According to r2SCAN+rVV10, V₂OBr₄ in #12 has a ΔHf of -1.4 eV per atom.
At the r2SCAN+D4 level, AlBi₃O₆ in #148 shows a ΔHf of -1.7 eV per atom.
At the r²SCAN level, AlBe₂AgS₄ in #160 shows a ΔHf of -1.0 eV per atom.
According to r2SCAN+D4, ZrOS in #166 has a ΔHf of -2.8 eV per atom.
According to r²SCAN, SrCaNH in F-43m has a ΔHf of -0.8 eV per atom.
At the r²SCAN level, Pb₂GaMg₃Li₃ in #189 shows a ΔHf of -0.3 eV per atom.
At the r²SCAN level, NaReN2 in P-6m2 shows a ΔHf of -0.5 eV per atom.
At the PET-MAD-S 1.6 (machine-learned potential) level, W₃TiGe₈ in #6 shows a ΔHf of 0.0 eV per atom.